Simulation summary

When GaIrV3Te8 in R3m is calculated with PBEsol+DMFT, the maximum long-time d-shell magnetic moment in the paramagnetic phase is 0.917 Bohr magnetons, the maximum short-time (τ = 0) d-shell moment is 2.071 Bohr magnetons and the QP mass enhancement is 2.095.

We ran PBEsol+DMFT on Mn6ZrGe6 in P6/mmm and found that its maximum long-time d-shell magnetic moment in the paramagnetic phase is 1.668 Bohr magnetons and its maximum short-time (τ = 0) d-shell moment is 2.468 Bohr magnetons.

When the Ni5Fe4 (100) surface in I4/mmm (3.8 Å thick layer) is calculated with PBEsol+DMFT, the maximum long-time d-shell magnetic moment in the paramagnetic phase is 2.732 Bohr magnetons and the maximum short-time (τ = 0) d-shell moment is 2.888 Bohr magnetons.

We ran PBEsol+DMFT on RuTaLiGe in F-43m (with the lattice vectors of LiTaRuSn) and found that its maximum long-time d-shell magnetic moment in the paramagnetic phase is 0.064 Bohr magnetons and its maximum short-time (τ = 0) d-shell moment is 1.489 Bohr magnetons.

When Mo at the Sn position in SnHgCu2Te4 in I-42m (1 out of 4) is calculated with PBEsol+DMFT, the maximum long-time d-shell magnetic moment in the paramagnetic phase is 1.513 Bohr magnetons and the maximum short-time (τ = 0) d-shell moment is 2.233 Bohr magnetons.

When ZnCrO2 in R-3m is calculated with PBEsol+DMFT, the maximum long-time d-shell magnetic moment in the paramagnetic phase is 2.887 Bohr magnetons and the maximum short-time (τ = 0) d-shell moment is 3.043 Bohr magnetons.

When Nb6C3N2 in C2/m is calculated with PBEsol+DMFT, the maximum long-time d-shell magnetic moment in the paramagnetic phase is 0.084 Bohr magnetons, the maximum short-time (τ = 0) d-shell moment is 1.661 Bohr magnetons and the QP mass enhancement is 1.076.

When MoW2S5Se in Cm is calculated with PBEsol+DMFT, the maximum long-time d-shell magnetic moment in the paramagnetic phase is 0.052 Bohr magnetons and the maximum short-time (τ = 0) d-shell moment is 1.728 Bohr magnetons.